DFT results

At the PBEsol level, YCo2Al2 (I4/mmm) (remark: without LO-TO splitting) shows a highest phonon wavenumber at q = 0 (without LO–TO splitting) of 352 cm^-1.

According to r2SCAN, KLuSe2 (P-3m1) (+2% equibiaxial strain in (10-10)) has a volume per atom of 29.1 Å^3/atom.

At the HSE06 level, the In_Si defect in a-Si3N4 (arithmetic mean over sites) (remark: this method failed its lab check in oxides; a learned potential made the glass; the carrier often lies away from the defect) shows a transition level ε(-3/-1) measured from the VBM of 3.42 eV and a transition level ε(-3/-1) measured down from the CBM of 0.79 eV.

At the rMS-RPBEl level, Ni2CuTi5 (Imm2) (remark: doubtful: it includes the strain energy of another functional's geometry) shows a formation enthalpy of -0.11 eV per atom.

According to r2SCAN+rVV10, amorphous silicon calcium oxynitride (Si0.81Ca0.19O0.943N0.578) (remark: a learned potential made the glass; the cells have voids) has a density d of 2.71 g/cm³.

At the r2SCAN level, a (100)-oriented BaMg2AuZn surface (I4mm) (4.5 Å thick film) shows a calculated E_gap of 0.00 eV.

According to r2SCAN, La12Zn5In (Immm) has a smallest zinc–zinc separation d_min of 2.59 Å, a La–Zn nearest-neighbor distance of 3.02 Å and a La–In nearest-neighbor distance of 3.41 Å.

At the SCAN+rVV10 level, ReVS3Te (P3m1) shows an electronic DOS in a window of about ±0.2 eV centered on the Fermi energy of 0.446 states/eV per atom, a spin polarization near the Fermi level of -19.06 % and a highest spin moment of any atom of 0.924 Bohr magnetons.